Calculated properties

1. Ga2Al2SiO8 (C2/m): r²SCAN shear modulus 108 GPa, tensile modulus 273 GPa
2. In5Bi3 (No. 140): r2SCAN+rVV10 shear modulus 7.7 GPa, tensile modulus 22.0 GPa, Poisson's ratio σ 0.42, calculated density 8.85 g/cc, bulk modulus under hydrostatic loading 47.6 GPa, elastic anisotropy index Aᵁ 2.0
3. AgZn4Sn (No. 216): r²SCAN shear modulus 7.3 GPa, tensile modulus 21.3 GPa, Poisson's ratio σ 0.45, calculated density 7.99 g/cc, bulk modulus under hydrostatic loading 77.0 GPa, elastic anisotropy index Aᵁ 3.0
4. LuAgPb (P-62m): r²SCAN shear modulus 34.3 GPa, tensile modulus 89.5 GPa, Poisson's ratio σ 0.31, calculated density 11.5 g/cc, bulk modulus under hydrostatic loading 76.8 GPa, elastic anisotropy index Aᵁ 0.20
5. TiRe2Al (No. 225): GGA-PBEsol shear modulus 68 GPa, tensile modulus 186 GPa
6. Cu3Zn(P2O7)2 (No. 14): r²SCAN shear modulus 43.0 GPa, tensile modulus 103 GPa, Poisson's ratio σ 0.20, calculated density 4.10 g/cc, bulk modulus under hydrostatic loading 47.8 GPa, elastic anisotropy index Aᵁ 1.5
7. Th2C (No. 166), without spin polarization: r²SCAN shear modulus 26.4 GPa, tensile modulus 69.2 GPa
8. Ba2Cu2RhF12 (No. 2): r²SCAN shear modulus 26.0 GPa, tensile modulus 68.7 GPa, Poisson's ratio σ 0.32, calculated density 5.34 g/cc, bulk modulus under hydrostatic loading 63.3 GPa, elastic anisotropy index Aᵁ 0.48
9. Fe3Cr2Si3O12 (Cc): r2SCAN+U shear modulus 77.5 GPa, tensile modulus 202 GPa, Poisson's ratio σ 0.30, calculated density 4.55 g/cc, bulk modulus under hydrostatic loading 169 GPa, elastic anisotropy index Aᵁ 0.11
10. MgNi3Si2 (No. 194): r²SCAN shear modulus 73 GPa, tensile modulus 186 GPa
11. Cd3AsI3 (No. 6): r2SCAN+rVV10 shear modulus 7.5 GPa, tensile modulus 20 GPa
12. Dy2GeO5 (C2/c): r²SCAN shear modulus 54.6 GPa, tensile modulus 132 GPa, Poisson's ratio σ 0.21, calculated density 7.09 g/cc, bulk modulus under hydrostatic loading 71.8 GPa, elastic anisotropy index Aᵁ 1.0
13. BaAu2SnTe4 (No. 23): r2SCAN+rVV10 shear modulus 10.4 GPa, tensile modulus 27.6 GPa, Poisson's ratio σ 0.33, calculated density 7.04 g/cc, bulk modulus under hydrostatic loading 25.0 GPa, elastic anisotropy index Aᵁ 1.3
14. AgCuF3 (No. 2): r²SCAN shear modulus 19.5 GPa, tensile modulus 53.7 GPa, Poisson's ratio σ 0.38, calculated density 6.11 g/cc, bulk modulus under hydrostatic loading 72.9 GPa, elastic anisotropy index Aᵁ 0.36
15. YCrTeO6 (No. 163): r2SCAN+U shear modulus 79.7 GPa, tensile modulus 205 GPa, Poisson's ratio σ 0.29, calculated density 5.48 g/cc, bulk modulus under hydrostatic loading 157 GPa, elastic anisotropy index Aᵁ 0.44
16. MoGa6Al7Sb6As7Cl (No. 146): r2SCAN+rVV10 shear modulus 29 GPa, tensile modulus 73 GPa